r²SCAN gives CsCl-type RuSi [Pm3̄m, no. 221] a unit-cell volume of 24.80 Å³ and a number of atoms in the cell of 2.
r²SCAN gives monoclinic barium chromium sulfide Ba₂CrS₄ [P2₁/m, no. 11] a unit-cell volume of 384.7 Å³, a number of formula units Z of 2 and a volume per atom of 27.48 Å³.
HSE gives GaV3O8 [Cm] a unit-cell volume of 272.2 Å³, a number of atoms in the cell of 24 and a volume per atom of 11.34 Å³.
r²SCAN gives hexagonal Sr-Zn compound SrZn₂ [P6/mmm, no. 191] a unit-cell volume of 75.00 Å³ and a number of atoms in the cell of 3.
N12 predicts that tetragonal magnesium mercury telluride MgHgTe₂ [I4̄2d, no. 122] has a unit-cell volume (16 atoms) of 546.4 Å³.
r2SCAN+D3(BJ) predicts that monoclinic Ga₂In₂S₃Se [Cm, no. 8] has a unit-cell volume of 395.2 Å³ and a number of formula units Z of 2.
HSE gives monoclinic scandium gallium aluminum antimonide ScGa₂AlSb₄ [C2/m, no. 12] a unit-cell volume of 389.4 Å³ and a number of formula units Z of 2.
r²SCAN gives half-Heusler PtScSb a unit-cell volume (12 atoms) of 256.7 Å³ and a volume per atom of 21.39 Å³.
PET-MAD-S 1.6 (machine-learned potential) predicts that rhombohedral tantalum tungsten zirconium carbide TaWZr₂C₄ [R3̄m, no. 166] has a unit-cell volume (hexagonal axes, 24 atoms) of 282.6 Å³.
rVV10 gives CsCl-type InLa [Pm-3m] a unit-cell volume of 62.46 Å³ and a number of formula units Z of 1.
PET-MAD-S 1.6 (machine-learned potential) gives MgGeN2 [R-3m] a unit-cell volume (hexagonal axes) of 112.2 Å³ and a number of formula units Z of 3.
PBE+D3(BJ) gives TaPtAs2Br2 [Pm] a unit-cell volume of 133.8 Å³, a number of atoms in the cell of 6 and a volume per atom of 22.29 Å³.
GGA-PBEsol gives monoclinic Pd-Sn-Bi compound Pd₈Sn₂Bi [C2/m, no. 12] a unit-cell volume (Z = 2) of 363.8 Å³.
GGA-PBEsol gives BaPtZnGa2 [I-4m2] a unit-cell volume (10 atoms) of 212.8 Å³.
PET-OMAD-S (machine-learned potential) gives tetragonal Pd-Au-In compound Pd₂AuIn [P4/mmm, no. 123] a unit-cell volume of 64.80 Å³ and a number of formula units Z of 1.
r2SCAN+rVV10 predicts that monoclinic bismuth gallium selenide Bi₃GaSe₆ [C2, no. 5] has a unit-cell volume (Z = 4) of 1145 Å³.